Computed values

Compound; Space group; System; Theory; Remark; Result; measured
Ge(110)–CaSi interface; -; -; r2SCAN; -; γ_int -0.102 J/m²; -
rutile GeO2; P42/mnm; vacancy-antimony pair (VGe–SbGe); HSE06; "the host may rearrange around Sb_Ge–v_Ge(0); the host may rearrange around v_Ge(-1); v_Ge can rearrange into a lower defect"; association energy for Sb_Ge• + V_Ge′ ⇌ (Sb_Ge–V_Ge)× (energy cost of separating the pair) 1.08 eV; -
Cs6InAs3; P21/m; -; r2SCAN+rVV10 shifted to the HSE06 gap; -; "n (E ∥ b, λ = 589 nm) 2.93; index of refraction for c-polarized light (589 nm) 3.24; refractive index at 589 nm normal to the bc plane 3.73"; -
Li2CaCl2Br2; Cmmm; -; PBEsol+D3(BJ); -; electron effective mass 0.75 m_e; -
TiSn4O10; P-1; (012) facet, 5 O termination above Ti2Sn3, from the bulk band edges; r2SCAN; -; CBM depth below vacuum 5.44 eV; -
Ba2CuN2; I4/mmm; -; r2SCAN; -; "local magnetic moment on Cu 0.24 μ_B; local magnetic moment on N 0.29 μ_B"; -
SrMnGa2Ge; P4/mmm; -; r2SCAN; -; "reflectance at a wavelength of 450 nm 50 %; reflectance at a wavelength of 550 nm 48 %; reflectance at a wavelength of 633 nm 51 %; reflectance at a wavelength of 650 nm 51 %"; -
NbRuCu; I4mm; -; HSE06; -; calculated band-gap energy 0.00 eV; -
MgCo2(PO4)2; P21/c; (010) facet, CoO (out of CoO2) termination above PO, O (out of CoO2) and O; r2SCAN+U; -; "perpendicular relaxation of the outermost cobalt atoms away from the slab's central plane -0.33 Å; perpendicular relaxation of the outermost oxygen atoms away from the slab's central plane -0.01 Å"; -
Li2SrI4; Pnma; -; HSE06; -; calculated Eg (direct) 4.24 eV; -
wurtzite-stannite Cu2CdGeS4; Pmn21; -; DD-r2SCANH; -; calculated band-gap energy 1.77 eV; band gap = 2.05 eV (orthorhombic)
Cu2Ga2Se3S; C2; valence-band holes; r2SCAN + SOC; The undoped crystal's own electrons and holes change the coefficient by 10 μV/K or more up to 10¹⁸ per cm³ at 900 K, and the second set's often at heavier doping and lower temperature too. Those values hang on the gap, and on giving electrons and holes the same relaxation time. r2SCAN usually makes a gap too narrow. HSE06 gives these bands a gap of 1.51 eV; "S (900 K, doping 1e+18 cm⁻³) 225 μV/K; S (900 K, doping 1e+19 cm⁻³) 512 μV/K; S (900 K, doping 1e+20 cm⁻³) 330 μV/K; S (900 K, doping 1e+21 cm⁻³) 164 μV/K"; -
La3MoO7; P212121; at 300 K; r2SCAN+U; -; "cubic-to-harmonic force ratio in percent at classical thermal displacements 16; percentage contribution of four-phonon processes to the scattering of heat-carrying phonons 9; percentage contribution of tunneling to thermal conductivity 33"; -
Bi2GeS4; R-3m; electrons; r2SCAN + SOC; The undoped crystal's own electrons and holes change the coefficient by 10 μV/K or more up to 10¹⁸ per cm³ at 600 K and up to 10¹⁹ at 900 K, and the second set's often at heavier doping and lower temperature too. Those values hang on the gap, and on giving electrons and holes the same relaxation time. r2SCAN usually makes a gap too narrow. HSE06 gives these bands a gap of 0.73 eV; "S (600 K, doping 1e+18 cm⁻³) -297 μV/K; S (600 K, doping 1e+19 cm⁻³) -275 μV/K; S (600 K, doping 1e+20 cm⁻³) -114 μV/K"; -
ordered Hg0.25Zn0.75Te; Pmn21; temperature: 300 K; r2SCAN+rVV10; -; "intragranular κ_lat along the a axis (grain size 100 nm) 1.6 W m-1 K-1; intragranular κ_lat along the b axis (grain size 100 nm) 1.1 W m-1 K-1; lattice thermal conductivity along the c axis within a single 100 nm grain 1.4 W m-1 K-1"; -
β-Ga2O3/β-Ga1.75Al0.25O3 heterojunction grown on β-Ga1.75Al0.25O3(010); -; -; a dielectric-dependent hybrid + SOC; -; "conduction band lineup (β-Ga1.75Al0.25O3 measured from β-Ga2O3) 0.234 eV; calculated energy gap of β-Ga2O3 5.107 eV; calculated energy gap of β-Ga1.75Al0.25O3 5.310 eV"; -
Sr2MgAl3; R-3m; -; r2SCAN; -; "lightness (L*) 81; a* 4; b* value 3; metric chroma C*ab 5"; -
LaAuZn2Ge; I4mm; -; r2SCAN; -; "Zn 3d electron count per atom (filled states) 10; zinc 3d band centre (filled states only, Fermi level at zero) -7.51 eV; Ge 4s electron count per atom (filled states) 1.5; germanium 4s band centre (filled states only, Fermi level at zero) -8.78 eV; Ge 4p electron count per atom (filled states) 3.5; germanium 4p band centre (filled states only, Fermi level at zero) -2.89 eV"; -
NaCa2MnCl8; P2/m; -; r2SCAN+U+rVV10 shifted to the HSE06 gap; -; "zero-frequency electronic refractive index 1.79; electronic dielectric constant 3.21; refractive index at 589 nm 1.92; zero-frequency electronic birefringence Δn(0) 0.154; optical anisotropy Δn (589 nm) 0.302; energy at which direct absorption first reaches 1 per micrometre 2.28 eV"; -
α-GeTe; R3m; interstitial Ge; r2SCAN+rVV10 with HSE06 band edges; -; "number of unpaired electrons (q = +2) 0.00; number of unpaired electrons (q = 0) 0.00; number of unpaired electrons (q = -1) 1"; -
LiGaGeO4; R-3; -; r2SCAN; -; "Li-projected mean phonon frequency 438 cm⁻¹; Ga-projected mean phonon frequency 252 cm⁻¹; Ge-projected mean phonon frequency 296 cm⁻¹; O-projected mean phonon frequency 481 cm⁻¹"; -
ordered Hf0.5Zr0.5O2; Pc; magnesium incorporated on the hafnium sublattice (MgHf), chemically ordered alloy; HSE06; "the host may rearrange around Mg_Hf(+1); a lower state of Mg_Hf(+1) may be missing"; M_tot (q = +1) 1 μ_B; -
AsSBr; P-1; P = 2 GPa; rVV10; without LO-TO splitting; highest Γ-point phonon frequency 314 cm⁻¹; -
ordered Hg0.5Zn0.5S; Pmn21; -; r2SCAN; -; "hull distance 39 meV/atom; E_coh 2.53 eV atom⁻¹; density 6.08 g/cm³; ΔHf (incl. SOC) -0.580 eV atom⁻¹"; -